Simulation summary

tetragonal Cu₄Si (space group #87) by r2SCAN → a 5.629 Å, lattice constant c 3.647 Å, mass per unit volume 8.113 g/cm³, average nearest-neighbor distance 2.480 Å, mean Si–neighbor distance (12 nearest neighbors) 2.533 Å [expt.: Cu4Si (phase not stated): density 7.53 g/cm³]
rhombohedral Ta₂VMo₂ (space group #166) by HISS → lowest optical-branch frequency at the BZ center (negative for an imaginary mode) 154.6 cm⁻¹
monoclinic ordered CdSn₀.₅Ge₀.₅As₂ (space group #5) by PET-OMat-S (machine-learned potential) → cell volume per atom 28.0 A^3/atom
triclinic C₁₀H₁₈Cu₃N₄O₁₆P₄ (space group #2) by r2SCAN+rVV10 → compression modulus 47 GPa
zinc-blende AlAs (space group F-43m), C on As's site, in the growth that favours it most by r2SCAN with HSE06 band edges → defect formation energy with EF halfway between the VBM and CBM 1.14 eV
tetragonal ordered BaW₀.₅Mo₀.₅O₄ (space group #82) by r2SCAN → elastic tensor component C11 98.3 GPa, elastic tensor component C12 56.9 GPa, elastic tensor component C13 44.9 GPa, elastic tensor component C33 86.3 GPa, elastic tensor component C44 28.6 GPa, elastic tensor component C66 35.0 GPa
rhombohedral Cr₂GeN (space group #166) by r2SCAN → maximum sphere-projected spin moment 2.32 μB
AlGaAs₂ (001) covered by NbRh by r2SCAN → areal energy density of the interface 0.63 J/m2
orthorhombic Ba₃BP₃O₁₂ (space group #73) by r2SCAN → elastic tensor component C44 27.4 GPa, elastic tensor component C55 16.0 GPa, elastic tensor component C66 24.6 GPa
tetragonal MgNi₅As₄ (space group #105) by r2SCAN+rVV10 → cell volume per atom 13.9 A^3/atom
hexagonal AcMnCuH₆ (space group #187) by r2SCAN → net spin moment 0.00 Bohr magnetons per atom
tetragonal Ba₂SrSc₂O₆ (space group #139), mobile holes (h⁺) by HSE06+SOC → (S²σ/τ)_max at T = 300 K 5.7 ×10¹⁰ W/(m K² s), (S²σ/τ)_max at T = 600 K 14 ×10¹⁰ W/(m K² s), (S²σ/τ)_max at T = 900 K 28 ×10¹⁰ W/(m K² s)